crystal	symmetry	theory	remark	result
trigonal TiZr2S6	P-31m	r2SCAN+rVV10	-	volume of the unit cell (9 atoms) 194.9 Å³
CaNiCuP2	P4/nmm	r²SCAN	-	volume of the unit cell (10 atoms) 147.2 Å³; volume per atom 14.72 Å³
orthorhombic Be7ZnCd2Te10	Pmm2	r2SCAN+rVV10	-	volume of the unit cell 503.0 Å³; number of atoms in the cell 20; volume per atom 25.15 Å³
C15 Ir2La	-	r2SCANh	-	volume of the unit cell (Z = 8) 453.6 Å³; volume per atom 18.90 Å³
Heusler SnPd2Y	-	PET-OMAD-S (machine-learned potential)	-	volume of the unit cell 299.4 Å³; number of formula units Z 4
Bi2Ir	Fm-3m	OFR2	-	volume of the unit cell 294.7 Å³; number of atoms in the cell 12
orthorhombic GaMnF5	Cmcm	PBE+U	-	volume of the unit cell 381.9 Å³; number of atoms in the cell 28; volume per atom 13.64 Å³
diopside (calcium magnesium disilicate)	C2/c	rVV10	-	volume of the unit cell (Z = 4) 450.0 Å³
NiCu2Zn	P4/mmm	AM05	-	volume of the unit cell 45.66 Å³; number of atoms in the cell 4; volume per atom 11.41 Å³
tetragonal AlBN2	P-4m2	LDA	-	volume of the unit cell (8 atoms) 62.91 Å³
orthorhombic Ag3Si	Cmmm	LDA	-	volume of the unit cell (Z = 2) 125.6 Å³
NaICl2	R-3m	PET-OMat-S (machine-learned potential)	-	volume of the unit cell (hexagonal axes) 393.2 Å³; number of formula units Z 3
trigonal ThCa2I6	P3m1	r2SCAN+rVV10	-	volume of the unit cell 689.4 Å³; number of formula units Z 2
cubic barium iron tantalate	Fm-3m	MACE-MPA-0 (machine-learned potential)	not the ground state	volume of the unit cell 554.1 Å³; number of formula units Z 4
orthorhombic Th3SiBi2	Fddd	r2SCAN+rVV10	-	volume of the unit cell 3035 Å³; number of atoms in the cell 96; volume per atom 31.61 Å³
tetragonal CuBaSeF	P4/nmm	MS2	-	volume of the unit cell 160.6 Å³; number of formula units Z 2
La3RuAl2O9	P4/mmm	MACE-MPA-0 (machine-learned potential)	-	volume of the unit cell (Z = 1) 174.1 Å³; volume per atom 11.61 Å³
triclinic C12H16Cl2N4O5	P-1	r2SCAN+rVV10	-	volume of the unit cell (Z = 2) 742.6 Å³
gamma-Ge3N4	Fd-3m	PBE+D3(BJ)	-	volume of the unit cell (56 atoms) 571.7 Å³; volume per atom 10.21 Å³
orthorhombic Sn3Ca2	Cmce	r²SCAN	-	volume of the unit cell (20 atoms) 591.4 Å³
tetragonal SnPb2GeTe4	P4/mmm	r2SCAN+rVV10	-	volume of the unit cell (8 atoms) 254.2 Å³; volume per atom 31.78 Å³
C14 TiZn2	P63/mmc	revTPSS	-	volume of the unit cell (Z = 4) 173.4 Å³
KPd3O5	Cm	HSE06+D3	-	volume of the unit cell (Z = 2) 294.1 Å³
tetragonal Ba2Na5Sb3	I4/mmm	r²SCAN	-	volume of the unit cell (20 atoms) 633.6 Å³